tetragonal Bi15O16Te2Cl15 in P4mm, tetragonal, (001) face
functional: r2SCAN+rVV10
specific surface energy: 0.27 J/m²

monoclinic copper(II) phosphate (Cu3(PO4)2) in P2_1/c, monoclinic
functional: r2SCAN+U
average net Bader charge per Cu atom: 1.31 e
average net Bader charge per P atom: 3.88 e
average net Bader charge per O atom: -1.46 e

BiCo2O6 in P-31m
functional: r²SCAN
shear modulus: 87 GPa
E: 213 GPa

monoclinic CrAuO4 in P2_1/m, monoclinic
functional: HSE
magnitude of the largest Au magnetic moment within atomic spheres: 0.33 μB

cubic Sr3GeN in Pm-3m, cubic
functional: r2SCAN+rVV10
unscreened Drude ħω_p: 2.34 eV
lowest-energy plasmon: 6.69 eV
solar energy absorption of an opaque layer: 71 %
daylight transmittance of a 10 nm film: 75 %
mean imaginary dielectric constant ε₂ due to interband transitions at wavelengths of 800 to 2500 nm: 8.9

Sc6Ir2B in P4/mmm
functional: r²SCAN
remark: the magnetic order is undecided
net magnetization: 0.20 μ_B/atom

Mo0.5W0.5S2 on HfSSe
functional: r2SCAN+rVV10
Eb: 15.92 meV Å⁻²
interface spacing: 3.398 Å
interface dipole potential step: -0.022 eV

KCd4As3 in R-3m
functional: r2SCAN + SOC
remark: The undoped crystal's own electrons and holes change the coefficient by 10 μV/K or more up to 10¹⁹ per cm³ at 300 K, up to 10²⁰ at 600 K and up to 10²⁰ at 900 K, and the second set's often at heavier doping and lower temperature too. Those values, of which some even have their sign reversed, hang on the gap, and on giving electrons and holes the same relaxation time. r2SCAN usually makes a gap too narrow
σ/τ (undoped, 300 K): 1.2 ×10¹⁸ per Ω m s
σ/τ (undoped, 600 K): 3.6 ×10¹⁸ per Ω m s
σ/τ (undoped, 900 K): 6.3 ×10¹⁸ per Ω m s

tetragonal Al2Lu6CO in P4/mmm, tetragonal, (2,2) superlattice
functional: GGA-PBEsol
density of states within about 0.4 eV of the Fermi energy: 0.430 states/eV per atom

monoclinic V6P7O24 in P2_1/m, monoclinic
functional: HSE
magnitude of the largest V magnetic moment within atomic spheres: 2.27 μB

monolayer MoSe2 on Y(10-10)
functional: r2SCAN+rVV10 with HSE06 band edges
remark: the sheet didn't stay whole; this method failed a lab check: a barrier's change between two contacts, against spectra
n-type SBH: 0.818 eV
p-type SBH: 0.987 eV

orthorhombic Pd2Ca2Si in Immm, orthorhombic
functional: r²SCAN
mean atomic volume: 20.7 Å3/atom

rhombohedral KSb2O4H2Te2 in R-3, rhombohedral, 121Sb Mössbauer spectrum
functional: r²SCAN
average isomer shift relative to InSb: -3.74 mm/s

monoclinic In4La3Ge2 in C2/m, monoclinic, +3% (001) biaxial strain, out-of-plane dimension fixed
functional: r²SCAN
density of states within about 0.2 eV of the Fermi energy: 0.387 states/eV per atom
strain-induced change in total energy: 22.85 meV/atom
half-trace of the in-plane stress tensor (compression negative): 3.981 GPa

monoclinic lanthanum oxysulfate (La2O2(SO4)) in C2/c, monoclinic
functional: r²SCAN
me* (7° from [001]): 1.8 m0
conduction-band effective mass 7° off the bc-plane normal: 1.9 m0
electron mass parallel to the b-axis: 2.1 m0

cinnabar-type mercury selenide in P3_221, trigonal
functional: GW (G0W0@PBE)
calculated Eg^dir: 1.447 eV
measured: HgSe (F-43m): band gap 0.0 eV (zero-gap material)